Computed values

With r²SCAN, we obtain for SrCaAs₂O₇ (space group P1̄, No. 2) a quadrupole coupling size (Ca) of 2.80 MHz and a highest NQR line (Ca) of 0.539 MHz.

With r²SCAN, we obtain for BaCa₂Mg₂Sn₂ (space group R3̄m, No. 166) a quadrupole coupling size (Ca) of 0.494 MHz, a highest NQR line (Ca) of 0.106 MHz, a field gradient Vzz (Mg) of 0.57 ×10²¹ V/m², a field gradient's asymmetry (Mg) of 0.00, a quadrupole coupling size (Mg) of 2.72 MHz and a highest NQR line (Mg) of 0.817 MHz.

With r²SCAN, we obtain for CrMnPd₆ (space group P4/mmm, No. 123) a quadrupole coupling size (Mn) of 0.558 MHz and a highest NQR line (Mn) of 0.168 MHz.

With r²SCAN, we obtain for CaSc2Ga3 (space group P4/mmm) a quadrupole coupling size (Sc) of 6.48 MHz and a highest NQR line (Sc) of 1.39 MHz.

Calculations on Y₂ScNiCu₂Al₃ (space group Amm2, No. 38) with r²SCAN yield a quadrupole coupling size (Cu) of 23.7 MHz and a highest NQR line (Cu) of 12.0 MHz.

With r²SCAN+rVV10, we obtain for Cs₄CuAgAs₂ (space group C2/m, No. 12) a quadrupole coupling size (Cu) of 47.4 MHz, a highest NQR line (Cu) of 23.8 MHz, a field gradient Vzz (Ag) of -22.3 ×10²¹ V/m², a field gradient's asymmetry (Ag) of 0.04, a field gradient Vzz (As) of 6.31 ×10²¹ V/m² and a field gradient's asymmetry (As) of 0.41.

With r²SCAN, we obtain for KSrRhO3 (space group C2/m) a quadrupole coupling size (Sr) of 15.1 MHz, a highest NQR line (Sr) of 2.49 MHz, a field gradient Vzz (Rh) of -3.59 ×10²¹ V/m² and a field gradient's asymmetry (Rh) of 0.44.

With r²SCAN, we obtain for SrAlSiN3 (space group P21) a quadrupole coupling size (Al) of 4.55 MHz, a highest NQR line (Al) of 1.28 MHz, a field gradient Vzz (Si) of -2.41 ×10²¹ V/m² and a field gradient's asymmetry (Si) of 0.18.

Calculations on Cu2MgI4 (space group P-42m) with r²SCAN+rVV10 yield a quadrupole coupling size (Mg) of 0.037 MHz, a highest NQR line (Mg) of 0.011 MHz, a field gradient Vzz (I) of -22.0 ×10²¹ V/m², a field gradient's asymmetry (I) of 0.06, a quadrupole coupling size (I) of 365 MHz and a highest NQR line (I) of 110 MHz.

With r²SCAN+rVV10, we obtain for C₁₃H₁₃Cl₄N₂OSb (space group P1̄, No. 2) a quadrupole coupling size (O) of 10.6 MHz and a highest NQR line (O) of 2.89 MHz.

Calculations on NbI₅Br (space group Cm, No. 8) with r²SCAN+rVV10 yield a quadrupole coupling size (Br) of 169 MHz and a highest NQR line (Br) of 85.3 MHz.

With r²SCAN, we obtain for VCuGaAl (space group Pmmm) a quadrupole coupling size (Cu) of 23.5 MHz, a highest NQR line (Cu) of 11.9 MHz, a field gradient Vzz (Ga) of 7.07 ×10²¹ V/m², a field gradient's asymmetry (Ga) of 0.08, a quadrupole coupling size (Ga) of 29.2 MHz and a highest NQR line (Ga) of 14.6 MHz.

Calculations on TiNbCu (space group P4/nmm, No. 129) with r²SCAN yield a quadrupole coupling size (Nb) of 18.2 MHz, a highest NQR line (Nb) of 3.04 MHz, a field gradient Vzz (Cu) of -0.73 ×10²¹ V/m², a field gradient's asymmetry (Cu) of 0.00, a quadrupole coupling size (Cu) of 3.90 MHz and a highest NQR line (Cu) of 1.95 MHz.

Calculations on HfGeTe (space group P4/nmm, No. 129) with r²SCAN+rVV10 yield a quadrupole coupling size (Ge) of 78.4 MHz, a highest NQR line (Ge) of 13.1 MHz, a field gradient Vzz (Te) of -4.92 ×10²¹ V/m² and a field gradient's asymmetry (Te) of 0.00.

With r²SCAN+rVV10, we obtain for RuCuSb₆ (space group C2/m, No. 12) a quadrupole coupling size (Cu) of 4.08 MHz and a highest NQR line (Cu) of 2.33 MHz.

With r²SCAN+U, we obtain for MnAm(SeO₃)₂Cl (space group P1̄, No. 2) a quadrupole coupling size (Cl) of 3.84 MHz and a highest NQR line (Cl) of 2.21 MHz.

Calculations on NaGaTe2 (space group I4/mcm) with r²SCAN+rVV10 yield a quadrupole coupling size (Ga) of 3.50 MHz, a highest NQR line (Ga) of 1.75 MHz, a field gradient Vzz (Te) of -35.1 ×10²¹ V/m² and a field gradient's asymmetry (Te) of 0.49.

Calculations on CsLaZn2Cl8 (space group R-3) with r²SCAN+rVV10 yield a quadrupole coupling size (La) of 5.80 MHz, a highest NQR line (La) of 1.24 MHz, a field gradient Vzz (Zn) of -4.89 ×10²¹ V/m², a field gradient's asymmetry (Zn) of 0.00, a quadrupole coupling size (Zn) of 14.4 MHz and a highest NQR line (Zn) of 4.33 MHz.

With r²SCAN, we obtain for Ti₄InSbN₂ (space group P6̄m2, No. 187) a quadrupole coupling size (Sb) of 263 MHz, a highest NQR line (Sb) of 78.8 MHz, a field gradient Vzz (N) of -0.40 ×10²¹ V/m², a field gradient's asymmetry (N) of 0.00, a quadrupole coupling size (N) of 0.196 MHz and a highest NQR line (N) of 0.147 MHz.

With r²SCAN+U, we obtain for SrCu2(BO3)2 (space group I-42m) a quadrupole coupling size (Cu) of 46.9 MHz, a highest NQR line (Cu) of 23.7 MHz, a field gradient Vzz (B) of 2.60 ×10²¹ V/m², a field gradient's asymmetry (B) of 0.06, a quadrupole coupling size (B) of 2.55 MHz and a highest NQR line (B) of 1.28 MHz.

Calculations on CuScSe₂ (space group C2/m, No. 12) with r²SCAN yield a quadrupole coupling size (Sc) of 1.68 MHz and a highest NQR line (Sc) of 0.357 MHz.

Calculations on Pd14InSb (space group P4/mmm) with r²SCAN yield a quadrupole coupling size (Sb) of 59.2 MHz and a highest NQR line (Sb) of 17.7 MHz.

With r²SCAN, we obtain for TiGe₂O₆ (space group C2/c, No. 15) a quadrupole coupling size (Ge) of 14.3 MHz and a highest NQR line (Ge) of 2.33 MHz.

With r²SCAN, we obtain for CaRu₂B₆ (space group Immm, No. 71) a quadrupole coupling size (Ru) of 72.6 MHz and a highest NQR line (Ru) of 19.4 MHz.

Calculations on Ba₂GeSbTe₅ (space group Cmc2₁, No. 36) with r²SCAN+rVV10 yield a quadrupole coupling size (Sb) of 131 MHz and a highest NQR line (Sb) of 37.0 MHz.

Calculations on LaIn₂Ga₂ (space group I4/mmm, No. 139) with r²SCAN yield a quadrupole coupling size (In) of 118 MHz, a highest NQR line (In) of 19.6 MHz, a field gradient Vzz (Ga) of 1.64 ×10²¹ V/m², a field gradient's asymmetry (Ga) of 0.00, a quadrupole coupling size (Ga) of 6.77 MHz and a highest NQR line (Ga) of 3.39 MHz.

With r²SCAN, we obtain for Y(SeO₃)Cl (space group Pnma, No. 62) a quadrupole coupling size (Cl) of 10.9 MHz and a highest NQR line (Cl) of 5.53 MHz.

With r²SCAN+rVV10, we obtain for MgAl₂H₈ (space group P3̄m1, No. 164) a quadrupole coupling size (Al) of 8.60 MHz and a highest NQR line (Al) of 2.58 MHz.

With r²SCAN, we obtain for Ba₂Al₂Ge₂P (space group C2/m, No. 12) a quadrupole coupling size (Al) of 1.43 MHz, a highest NQR line (Al) of 0.427 MHz, a field gradient Vzz (Ge) of -4.26 ×10²¹ V/m², a field gradient's asymmetry (Ge) of 0.86, a quadrupole coupling size (Ge) of 20.2 MHz and a highest NQR line (Ge) of 3.15 MHz.

With r²SCAN, we obtain for CuRuO(AsO₄) (space group P1̄, No. 2) a quadrupole coupling size (As) of 33.9 MHz and a highest NQR line (As) of 17.4 MHz.

With r²SCAN, we obtain for CaRuPd₂Ga₄ (space group R3̄m, No. 166) a quadrupole coupling size (Pd) of 14.8 MHz and a highest NQR line (Pd) of 4.44 MHz.

With r²SCAN, we obtain for NbNi₆Ga (space group P6̄m2, No. 187) a quadrupole coupling size (Ga) of 2.46 MHz and a highest NQR line (Ga) of 1.23 MHz.